First-principles data

## BeGeN2 (Pna2_1)
AMSET (r2SCAN's bands fitted to HSE06's, with spin-orbit coupling) results
AMSET electrical conductivity at 300 K for a hole concentration of 10¹⁹ cm⁻³: 50 S/cm
AMSET-calculated mobility at 300 K for a hole concentration of 10¹⁹ cm⁻³: 31 cm² V⁻¹ s⁻¹